{"formula": "kutnahorite (CaMn(CO3)2)", "case": "(0001)-oriented surface, terminated by half a plane of Ca, with CO3 beneath, from the bulk band edges", "xc": "HSE", "E_vac − E_CBM [eV]": 0.2}
{"formula": "monoclinic Na6(PO4)2·H2O", "sg": "C2/c", "case": "(1 1 0)-oriented surface, terminated by half a plane of O, with half a plane of O and H beneath, from the bulk band edges", "xc": "r²SCAN", "E_vac − E_CBM [eV]": 1.1}
{"formula": "6H-zinc sulfide", "case": "(21-30)-oriented surface, ZnS-terminated, with ZnS beneath, from the bulk band edges", "xc": "r²SCAN", "E_vac − E_CBM [eV]": 3.7, "measured": "ZnS (cubic, F-43m): surface electron affinity = 3.9 eV (298 K)"}
{"formula": "rhombohedral Sc7CBr12", "sg": "R3", "case": "(4-3-11)-oriented surface, terminated by Br (out of ScBr), with Br, ScBr (out of Sc2Br), Br (out of ScBr), Sc (out of Sc2Br), Br, Br, ScBr, C, Br, Sc (out of ScBr) and Br beneath, from the bulk band edges", "xc": "r2SCAN+rVV10", "E_vac − E_CBM [eV]": 4.3}
{"formula": "CoSbS", "sg": "Pbca", "case": "(010) surface, ending in Sb over Co, from the bulk band edges", "xc": "HSE", "E_vac − E_CBM [eV]": 4.2}
{"formula": "orthorhombic DyMoB4", "sg": "Pbam", "case": "(2 1 1)-oriented surface, DyMoB4-terminated, with DyMoB4 beneath, from the bulk band edges", "xc": "r²SCAN", "remark": "4f levels left out", "E_vac − E_CBM [eV]": 3.9}
{"formula": "LaY2TaO7", "sg": "Cmcm", "case": "(001) surface, ending in Y2O3 over 2 O, from the bulk band edges", "xc": "HSE", "E_vac − E_CBM [eV]": 0.6}
{"formula": "orthorhombic tungsten trioxide", "sg": "Pbcn", "case": "(0 1 0)-oriented surface, O-terminated, with WO beneath, from the bulk band edges", "xc": "HSE", "E_vac − E_CBM [eV]": 6.2, "measured": "WO3 (P21/c): surface electron affinity = 6.4 eV"}
{"formula": "orthorhombic Ca3MgO4", "sg": "Pmmm", "case": "(0 1 0)-oriented surface, CaMgO2-terminated, with Ca2O2 beneath, from the bulk band edges", "xc": "r²SCAN", "E_vac − E_CBM [eV]": 0.5}
{"formula": "PbGe2Br6", "case": "nanosheet", "xc": "r²SCAN", "E_vac − E_CBM [eV]": 4.2}
{"formula": "orthorhombic K2CuNbS4", "sg": "Fddd", "case": "(0 1 0)-oriented surface, terminated by 2 S, with K2CuNb beneath, from the bulk band edges", "xc": "r2SCAN+rVV10", "E_vac − E_CBM [eV]": 3.3}
{"formula": "orthorhombic TaVO5", "sg": "Pnma", "case": "(1 0 1)-oriented surface, O-terminated, with 2 O and V beneath, from the bulk band edges", "xc": "r²SCAN", "E_vac − E_CBM [eV]": 7.0}
{"formula": "cubic potassium hexafluorohafnate", "sg": "Fm-3m", "case": "(1 1 0)-oriented surface, terminated by 2 F, with K2HfF2 beneath, from the bulk band edges", "xc": "r²SCAN", "E_vac − E_CBM [eV]": 1.3}
{"formula": "cubic SrAgBi", "sg": "F-43m", "case": "(1 1 0)-oriented surface, 7.5 Å slab", "xc": "TM", "E_vac − E_CBM [eV]": 3.4}
{"formula": "InAsSe3", "sg": "Cmc21", "case": "(150) surface, ending in Se over AsSe, from the bulk band edges", "xc": "HSE", "E_vac − E_CBM [eV]": 4.4}
{"formula": "Ge3TeSe2", "sg": "P3m1", "case": "(11-20) surface, ending in Ge3TeSe2 over Ge3TeSe2, from the bulk band edges", "xc": "HSE", "E_vac − E_CBM [eV]": 4.0}
{"formula": "orthorhombic yttrium orthoferrite", "sg": "Pnma", "case": "(0 0 1)-oriented surface, O-terminated, with 2 O and Y beneath, from the bulk band edges", "xc": "r2SCAN+U", "E_vac − E_CBM [eV]": 2.8}
{"formula": "trigonal WMo2Se2S4", "sg": "P3m1", "case": "(0001)-oriented surface, Se-terminated, with Mo, Se, S and W beneath, from the bulk band edges", "xc": "HSE", "E_vac − E_CBM [eV]": 4.4}
{"formula": "rhombohedral MnNiF6", "sg": "R-3", "case": "(11-20)-oriented surface, 4.9 Å slab", "xc": "r²SCAN", "E_vac − E_CBM [eV]": 8.0}
{"formula": "CrTa2O6", "sg": "P42/mnm", "case": "(100) surface, ending in 3 O over CrTa2, from the bulk band edges", "xc": "HSE", "E_vac − E_CBM [eV]": 4.7}
{"formula": "monoclinic Ga2Ge2O7", "sg": "C2/m", "case": "(0 1 0)-oriented surface, Ga-terminated, with 2 O beneath, from the bulk band edges", "xc": "r²SCAN", "E_vac − E_CBM [eV]": 5.3}
{"formula": "orthorhombic ordered Mg0.75Zn0.25O", "sg": "Pmmm", "case": "(0 1 0)-oriented surface, Mg2O2-terminated, with MgZnO2 beneath, from the bulk band edges", "xc": "HSE", "E_vac − E_CBM [eV]": 0.7}
{"formula": "tetragonal Ag2InGaS4", "sg": "I-4", "case": "(1 0 2)-oriented surface, Ag2InGaS3-terminated, with S beneath, from the bulk band edges", "xc": "r²SCAN", "E_vac − E_CBM [eV]": 4.9}
{"formula": "monoclinic Pb3CdSnTe5", "sg": "Cm", "case": "(0 1 0)-oriented surface, 4.5 Å slab", "xc": "HSE", "E_vac − E_CBM [eV]": 3.6}